| compound | space group | system | method | remark | result |
|---|---|---|---|---|---|
| 3C-GaP | - | substitutional O on the P site next to substitutional O on the P site | HSE06 | - | net spin moment (charge +2) 0 μB; net spin moment (charge -2) 0 μB |
| beta-Si3N4 | - | substitutional Ge on the Si site next to substitutional Ge on the Si site | HSE06 | Ge_Si–Ge_Si(-4) has rearranged away from the named sites; Ge_Si–Ge_Si(-4) may not be converged; some electrons of Ge_Si–Ge_Si(-4) may be the host's own | net spin moment (charge -4) 0 μB |
| diamond cubic Si | - | H in an interstitial position next to a substitutional In atom | HSE06 | - | net spin moment (charge 0) 0 μB |
| wurtzite BeO | - | substitutional B on the Be site | HSE06 | - | net spin moment (charge +1) 0 μB; net spin moment (charge -1) 0 μB; net spin moment (charge -3) 0 μB |
| 2H-WSe2 | P63/mmc, hexagonal | substitutional P on the Se site | HSE06 | - | net spin moment (charge 0) 1 μB; net spin moment (charge -1) 0 μB |
| α-Al2O3 | - | substitutional Hf on the Al site next to substitutional Hf on the Al site | HSE06 | another spin is within 0.1 eV | net spin moment (charge 0) 2 μB |
| C | Fd-3m, cubic | substitutional O atom next to a substitutional O atom | HSE06 | another spin is within 0.1 eV | net spin moment (charge 0) 0 μB |
| α-quartz SiO2 | P3221 | Zr on Si's site next to interstitial K | HSE06 | the host may rearrange around Zr_Si–K_i(-1); Zr_Si–K_i(-1) may not be converged | net spin moment (charge -1) 0 μB |
| bixbyite In2O3 | - | vacancy on the O sublattice next to substitutional N on the O site | HSE06 | the host may rearrange around N_O–v_O(+6); N_O–v_O(+6) may not be converged | net spin moment (charge +6) 1 μB |
| zinc-blende InP | - | substitutional S on the P site next to substitutional C on the P site | HSE06 | - | net spin moment (charge 0) 0 μB |
| InGaZnO4 | P2/m, monoclinic | vacancy on the O sublattice next to substitutional Al on the Ga site, alloy in an ordered configuration | HSE06 | - | net spin moment (charge +2) 0 μB; net spin moment (charge 0) 0 μB |
| 4H-SiC | P63mc, hexagonal | F in an interstitial position next to a vacancy on the Si sublattice | HSE06 | v_Si–F_i(+1) can rearrange into a lower defect; v_Si–F_i can rearrange into a lower defect; another spin is within 0.1 eV | net spin moment (charge +1) 0 μB |
| baddeleyite-type HfO2 | - | F in an interstitial position next to substitutional Lu on the Hf site | HSE06 | the host may rearrange around Lu_Hf–F_i(-1); Lu_Hf–F_i can rearrange into a lower defect | net spin moment (charge -1) 1 μB |
| monoclinic ZrO2 | - | substitutional C on the O site next to substitutional Al on the Zr site | HSE06 | - | net spin moment (charge +3) 0 μB; net spin moment (charge +2) 1 μB; net spin moment (charge +1) 0 μB; net spin moment (charge -3) 0 μB |
| molybdenite (MoS2) | P63/mmc, hexagonal | substitutional O on the S site | HSE06 | - | net spin moment (charge 0) 0 μB |
| HfZrO4 | Pc | Ta on Hf's site next to Y on Hf's site, an ordered alloy | HSE06 | - | net spin moment (charge +1) 1 μB; net spin moment (charge 0) 0 μB; net spin moment (charge -1) 1 μB |
| wurtzite GaN | P63mc, hexagonal | H in an interstitial position next to substitutional B on the Ga site | HSE06 | - | net spin moment (charge +1) 0 μB |